When MgFe₂O₅ [Cmcm] (at a temperature of 300 K) is calculated with r2SCAN+U, the median mean free path of heat carriers is 34 nm, the median phonon group velocity (heat-carrying modes) is 3.7 km s⁻¹ and the median relaxation time of heat-carrying phonons is 6.7 ps.
When FeSnF4 [C2/c] is calculated with HSE06, the computed lowest direct bandgap is 2.43 eV and the computed Eg (with SOC) is 2.41 eV.
When electrons in Sb4O5Br2 [P21/c] is calculated with HSE06+SOC, the Seebeck coefficient α for a doping density of 1e+18/cm³ at 900 K is -662 uV/K, the Seebeck coefficient α for a doping density of 1e+19/cm³ at 900 K is -465 uV/K, the Seebeck coefficient α for a doping density of 1e+20/cm³ at 900 K is -276 uV/K and the Seebeck coefficient α for a doping density of 1e+21/cm³ at 900 K is -122 uV/K.
When ScGaS3 [Pnma] is calculated with r2SCAN, the energy separation between the two highest valence bands is 0.00 eV.
When SmOF [Pnma] is calculated with r2SCAN shifted to the HSE06 gap (remark: 4f levels left out), the photon energy at which the direct absorption coefficient reaches 1 μm⁻¹ is 7.00 eV, the computed E_onset − Eg is 0.28 eV, the photon energy at which the direct absorption coefficient reaches 10 μm⁻¹ is 7.20 eV, the α_direct at λ = 589 nm is 0.00 per μm and the ideal PCE at 0.5 μm absorber thickness (direct transitions only) is 0.0 %.
We ran r2SCAN shifted to the HSE06 gap on Ce6MnSi2S14 [P3] and found that its computed E_onset − Eg is 0.09 eV, its photon energy at which the direct absorption coefficient reaches 10 μm⁻¹ is 3.17 eV, its α_direct at λ = 589 nm is 0.00 per μm and its ideal PCE at 0.5 μm absorber thickness (direct transitions only) is 11.1 %.
We ran r2SCAN+U on Cr₅O₂(PO₄)₂ [P1̄] and found that its magnetic moment per atom is 0.00 μ_B/atom.
When Ba₈CuN₂ [C2/m] is calculated with r2SCAN+rVV10, the Drude plasma frequency is 1.31 eV, the root-mean-square Fermi velocity is 2.37 ×10⁵ m/s, the ρ0 × λ is 74.2 ×10⁻¹⁶ Ω m², the minimum plasma frequency is 1.15 eV, the max. plasma freq. is 1.59 eV and the figure of merit ρλ along the optimal transport axis is 55.5 ×10⁻¹⁶ Ω m².
When TiV2Au [Ama2] is calculated with r2SCAN, the magnetic moment per atom is 0.00 μ_B/atom.
When Sn4Se3SC4N4F4 [Pm] is calculated with GW (G0W0@PBEsol), the computed band gap is 3.82 eV.
We ran r2SCAN+rVV10 on KHg(CN)₂Cl·H₂O [Pnma] and found that its number of electrons in occupied 2p states per O atom is 5.0, its oxygen 2p band centre (filled states only, valence band top at zero) is -3.95 eV, its number of electrons in occupied 2p states per N atom is 3.6, its nitrogen 2p band centre (filled states only, valence band top at zero) is -3.33 eV, its number of electrons in occupied 1s states per H atom is 0.4 and its hydrogen 1s band centre (filled states only, valence band top at zero) is -7.03 eV.
When La₂Hf₂O₅S₂ [I4/mmm] is calculated with r2SCAN, the rigidity modulus is 57.1 GPa, the Young's modulus is 150 GPa, the Poisson's coefficient ν is 0.31, the volumetric mass density is 6.62 g/cc, the bulk modulus is 130 GPa and the universal elastic anisotropy (AU) is 0.69.
We ran r2SCAN+U on chromium(III) metaphosphate [Cc] and found that its B/G is 1.27, its longitudinal speed of sound is 6.78 km s⁻¹, its shear wave velocity is 4.20 km s⁻¹, its Debye-averaged speed of sound is 4.64 km s⁻¹, its characteristic Debye temperature Θ is 600 K and its κL,min is 1.6 W/m·K.
When NaSm₃GeS₇ [P6₃] is calculated with r2SCAN, the powder d_eff is 2.89 pm/V, the maximum SHG coefficient d for parallel pump and harmonic polarizations is 3.39 pm/V and the Miller's delta is 0.017 pm/V.
When ScAl₃N₄ [P4̄3m] is calculated with HSE06, the unit-cell parameter a is 4.495 Å, the volumetric mass density is 3.327 g/cc and the average nearest-neighbor distance is 1.931 Å.
When Mn3RuS6 [R-3] is calculated with HSE06, the computed energy gap for one spin direction is 2.00 eV.
We ran r2SCAN on the (10-10) surface of Ti6Si2P [P-62m] (ending in Ti over Si) and found that its surface formation energy is 2.52 J/m^2.
We ran r2SCAN on Zr₃Pd₄Ge₄ [Immm] and found that its stiffness matrix element C11 is 248 GPa, its stiffness matrix element C12 is 122 GPa, its stiffness matrix element C13 is 107 GPa, its stiffness matrix element C22 is 243 GPa, its stiffness matrix element C23 is 104 GPa and its stiffness matrix element C33 is 282 GPa.
We ran r2SCAN+rVV10 on Pt₃Ni₄ [R3] and found that its E_form is -0.06 eV atom⁻¹.
When CuGeSbO₅ [C2/c] is calculated with r2SCAN, the bulk modulus K is 124 GPa.
We ran r2SCAN on SrLaAl₄ [F4̄3m] and found that its average volume per atom is 22.8 Å3/atom.
When YAsO2S [P3m1] is calculated with RS-DDH, the computed band gap is 3.08 eV.
When F on O's site next to P on Si's site in HfSiO4 [I41/amd] is calculated with HSE06 (remark: shallow levels aren't counted), the highest stable charge state is 2 e.
We ran r2SCAN on CsPb₂F₅ [I4/mmm] and found that its directional harmonic mean hole mass ⟨1/mh*⟩⁻¹ is 0.884 m0.